Computed values

BMgNiRh<sub>2</sub> (P4/mmm)
functional: r2SCAN
site moments (Ni): 0.50 μB
site moments (Rh): 0.22 μB
site moments (B): -0.03 μB

MnNaNiTe<sub>3</sub> (P2<sub>1</sub>/m)
functional: r2SCAN
site moments (Ni): -0.81 μB
site moments (Mn): 3.93 μB

CCe<sub>5</sub>Ge<sub>3</sub> (Pm)
functional: r2SCAN
site moments (C): -0.08 μB

K3CeY2Se6 (C2/m)
functional: r2SCAN+rVV10
site moments (Ce): 1.01 μB

Br<sub>12</sub>Cs<sub>5</sub>Sb<sub>2</sub> (C2/m)
functional: r2SCAN+rVV10
site moments (Sb): 0.07 μB

FeNi<sub>2</sub>Rh<sub>5</sub> (I4/mmm)
functional: r2SCAN
site moments (Fe): 3.35 μB
site moments (Ni): 0.87 μB

Ti<sub>2</sub>V<sub>2</sub>W<sub>3</sub> (R-3m)
functional: r2SCAN
site moments (Ti): 0.46 μB
site moments (V): 1.08 μB

Cu<sub>3</sub>FeS<sub>4</sub> (I-42m)
functional: r2SCAN
site moments (Fe): 3.27 μB